1. Au2Zn3 (No. 63): DFT (r2SCAN) energy above the hull (EAH) 0.0 meV atom⁻¹, E_coh 2.46 eV per atom, D(E_F) 0.22 per eV per atom, Sommerfeld constant without mass enhancement 2.65 mJ/(mol K²), mass density 12.79 g/cm³, formation energy per atom including spin-orbit coupling -0.223 eV per atom
2. Gd3Ru2Ge3 (No. 63): DFT (r2SCAN) energy above the hull (EAH) 14 meV atom⁻¹, E_coh 5.31 eV per atom, D(E_F) 0.44 per eV per atom, Sommerfeld constant without mass enhancement 8.24 mJ/(mol K²), mass density 9.02 g/cm³